HfVCS (space group P-6m2) was studied in DFT (r2SCAN), where its ΔHf equals -1.2 eV per atom.